Formula  System  Method  Remark  Result
non-crystalline Hf$_{0.3333}$O$_{0.6667}$  Ti$_{Hf}$, site-averaged, E$_{F}$ = E$_{VBM}$, chemical potentials referenced to ω-Ti and hcp Hf  DFT (r2SCAN)  the same calculation in HSE06 failed its lab check; a learned potential made the glass  formation energy (charge +1) 1.48 eV; formation energy (charge 0) 1.54 eV; formation energy (charge -1) 4.88 eV; formation energy (charge -2) 9.18 eV
non-crystalline Si$_{0.3333}$O$_{0.6667}$  Os$_{Si}$, site-averaged, E$_{F}$ at VBM, referenced to hcp Os and elemental Si  DFT (r2SCAN)  the same calculation in HSE06 failed its lab check; a learned potential made the glass  formation energy (charge +2) 6.83 eV; formation energy (charge +1) 6.77 eV; formation energy (charge 0) 8.75 eV; formation energy (charge -1) 12.46 eV; formation energy (charge -2) 18.62 eV
amorphous AlN  interstitial H, mean over sites, Fermi level at the valence band's top, against H2 molecules  hybrid DFT (HSE06)  this method failed its lab check in oxides; a learned potential made the glass  formation energy (charge +1) -2.52 eV; formation energy (charge -1) 2.80 eV
non-crystalline La$_{0.2}$Al$_{0.2}$O$_{0.6}$  Cl$_{O}$, mean of the individual site values, E$_{F}$ at the valence band top, Δμ = 0 relative to the Cl$_{2}$ and O$_{2}$ molecules  hybrid DFT (HSE06)  this method failed its lab check; a learned potential made the glass; the carrier often lies away from the defect  formation energy (charge 0) 4.45 eV; formation energy (charge -1) 8.99 eV
non-crystalline Al$_{0.25}$Hf$_{0.125}$O$_{0.625}$  Si$_{Al}$, averaged over sites, E$_{F}$ = E$_{VBM}$, μ_Si from elemental Si and μ_Al from fcc Al  DFT (r2SCAN)  the same calculation in HSE06 failed its lab check; a learned potential made the glass  formation energy (charge +1) -1.20 eV; formation energy (charge 0) 2.83 eV; formation energy (charge -1) 6.28 eV
ThO2  neutral O vacancy, fluorite-type, charge 0  DFT (r2SCAN)  this method missed its lab check  formation energy (against half a free O2 molecule) 7.20 eV
non-crystalline Al$_{0.4286}$N$_{0.1429}$O$_{0.4286}$  V$_{O}$, mean of the individual site values, E$_{F}$ at the valence band top, Δμ = 0 relative to the O$_{2}$ molecule  DFT (r2SCAN)  the same calculation in HSE06 failed its lab check in oxides; a learned potential made the glass  formation energy (charge +2) 1.69 eV; formation energy (charge +1) 4.35 eV; formation energy (charge 0) 6.28 eV; formation energy (charge -1) 10.26 eV; formation energy (charge -2) 14.25 eV
non-crystalline Ti$_{0.3333}$O$_{0.6667}$  F$_{O}$, mean of the individual site values, E$_{F}$ at the valence band top, Δμ = 0 relative to the F$_{2}$ and O$_{2}$ molecules  DFT (r2SCAN)  the same calculation in HSE06 failed its lab check; a learned potential made the glass  formation energy (charge +1) -3.23 eV; formation energy (charge 0) -0.36 eV; formation energy (charge -1) 2.53 eV
orthorhombic disilicon dinitride oxide  neutral V$_{O}$, net charge 0  RPA+ on r²SCAN's orbitals  this method missed its lab check  formation energy (against half a free O2 molecule) 5.78 eV
ordered ferroelectric Hf$_{0.5}$Zr$_{0.5}$O$_{2}$  neutral V$_{O}$ (on the site with bonds of Zr 2.13, Hf 2.13, Hf 2.25, Zr 2.26 Å), net charge 0  DFT (r2SCAN)  this method missed its lab check  formation energy (against half a free O2 molecule) 6.44 eV
non-crystalline La$_{0.1818}$Si$_{0.1818}$O$_{0.6364}$  Li$_{i}$, averaged over sites, E$_{F}$ = E$_{VBM}$, μ_Li from bcc Li  DFT (r2SCAN)  the same calculation in HSE06 failed its lab check; a learned potential made the glass  formation energy (charge +1) -4.04 eV; formation energy (charge 0) 0.08 eV